Computed values

## CuCr₂O₆ (P1̄)
r²SCAN+U results
magnetic moment: 0.00 μB/atom

## CsRbSrSi₄ (P2₁)
DFT (r2SCAN) results
magnetic moment: 0.00 μB/atom

## RhAg (Pm3̄m)
MS-PBEl results
magnetic moment: 0.56 μB/atom

## UCuAs₂ (P4/nmm), (100)-oriented surface, 5.9 Å film
DFT-PBEsol results
magnetic moment: 0.50 μB/atom

## Zn2Fe3Ge (R-3m), spins up-up-down
DFT (LDA) results
magnetic moment: 0.19 μB/atom

## RuNb₄S₈ (P6₃/mmc)
DFT (r2SCAN) results
magnetic moment: 0.00 μB/atom

## La₆WO₁₂ (R3̄)
hybrid DFT (HSE06) results
magnetic moment: 0.00 μB/atom

## Na₅AgP₆O₁₈ (P1)
r²SCAN+rVV10 results
magnetic moment: 0.00 μB/atom

## AcScIrO₆ (P312)
DFT (r2SCAN) results
magnetic moment: 0.00 μB/atom

## ScHfCuZn (F4̄3m)
DFT (r2SCAN) results
magnetic moment: 0.20 μB/atom

## Li4Fe3Sn2V3O16 (P1)
r²SCAN+U results
magnetic moment: 0.00 μB/atom

## VCrAs4 (Cm)
DFT (r2SCAN) results
magnetic moment: 0.00 μB/atom